Computed values

* NbRuRhIr (Pmmm): r2SCAN free-carrier plasma frequency 6.20 eV, root-mean-square Fermi velocity 5.60 ×10⁵ m/s, ρ0 × λ 7.83 ×10⁻¹⁶ Ω m², minimum plasma frequency 5.72 eV, maximum Drude plasma frequency 6.69 eV, ρλ product along the best axis 6.97 ×10⁻¹⁶ Ω m²
* Sc₄Zn (I4/mmm): r2SCAN free-carrier plasma frequency 3.05 eV, root-mean-square Fermi velocity 3.17 ×10⁵ m/s, ρ0 × λ 17.4 ×10⁻¹⁶ Ω m², minimum plasma frequency 2.55 eV, maximum Drude plasma frequency 3.28 eV, ρλ product along the best axis 15.5 ×10⁻¹⁶ Ω m²
* W₃CoB₄ (Pmm2): r2SCAN free-carrier plasma frequency 4.11 eV, root-mean-square Fermi velocity 4.24 ×10⁵ m/s, ρ0 × λ 13.2 ×10⁻¹⁶ Ω m², minimum plasma frequency 2.97 eV, maximum Drude plasma frequency 5.36 eV, ρλ product along the best axis 7.87 ×10⁻¹⁶ Ω m²
* La₂PdCu₃P₄ (P4̄m2): r2SCAN free-carrier plasma frequency 3.96 eV, root-mean-square Fermi velocity 5.81 ×10⁵ m/s, ρ0 × λ 20.4 ×10⁻¹⁶ Ω m², minimum plasma frequency 1.97 eV, maximum Drude plasma frequency 4.65 eV, ρλ product along the best axis 15.5 ×10⁻¹⁶ Ω m²
* ScTiAg (Cmcm): r2SCAN free-carrier plasma frequency 2.98 eV, root-mean-square Fermi velocity 2.85 ×10⁵ m/s, ρ0 × λ 17.7 ×10⁻¹⁶ Ω m², minimum plasma frequency 2.06 eV, maximum Drude plasma frequency 3.55 eV, ρλ product along the best axis 13.8 ×10⁻¹⁶ Ω m²
* ordered Ba₀.₅Sr₀.₅Ag₅ (Pmmm): r2SCAN free-carrier plasma frequency 5.24 eV, root-mean-square Fermi velocity 7.57 ×10⁵ m/s, ρ0 × λ 14.7 ×10⁻¹⁶ Ω m², minimum plasma frequency 4.15 eV, maximum Drude plasma frequency 6.86 eV, ρλ product along the best axis 9.63 ×10⁻¹⁶ Ω m²
* Sc₆Sn₂ON (Fm3̄m): r2SCAN free-carrier plasma frequency 3.47 eV, root-mean-square Fermi velocity 3.31 ×10⁵ m/s, ρ0 × λ 14.3 ×10⁻¹⁶ Ω m²
* CuZn2Ga8 (P4/mmm): r2SCAN free-carrier plasma frequency 9.14 eV, root-mean-square Fermi velocity 12.7 ×10⁵ m/s, ρ0 × λ 7.81 ×10⁻¹⁶ Ω m², minimum plasma frequency 8.32 eV, maximum Drude plasma frequency 9.53 eV, ρλ product along the best axis 7.26 ×10⁻¹⁶ Ω m²
* V₂RhC (R3̄m): r2SCAN free-carrier plasma frequency 5.14 eV, root-mean-square Fermi velocity 3.64 ×10⁵ m/s, ρ0 × λ 7.74 ×10⁻¹⁶ Ω m², minimum plasma frequency 2.80 eV, maximum Drude plasma frequency 5.98 eV, ρλ product along the best axis 5.88 ×10⁻¹⁶ Ω m²
* YAu9Zn3 (C2/m): r2SCAN free-carrier plasma frequency 5.31 eV, root-mean-square Fermi velocity 7.69 ×10⁵ m/s, ρ0 × λ 14.2 ×10⁻¹⁶ Ω m², minimum plasma frequency 5.04 eV, maximum Drude plasma frequency 5.47 eV, ρλ product along the best axis 13.4 ×10⁻¹⁶ Ω m²
* MgCo₂Al₃ (P4/mmm): r2SCAN free-carrier plasma frequency 4.95 eV, root-mean-square Fermi velocity 6.27 ×10⁵ m/s, ρ0 × λ 13.7 ×10⁻¹⁶ Ω m², minimum plasma frequency 4.79 eV, maximum Drude plasma frequency 5.03 eV, ρλ product along the best axis 12.8 ×10⁻¹⁶ Ω m²
* Mg₂CuGa (P2₁/m): r2SCAN free-carrier plasma frequency 6.27 eV, root-mean-square Fermi velocity 9.45 ×10⁵ m/s, ρ0 × λ 12.5 ×10⁻¹⁶ Ω m², minimum plasma frequency 5.30 eV, maximum Drude plasma frequency 7.28 eV, ρλ product along the best axis 9.52 ×10⁻¹⁶ Ω m²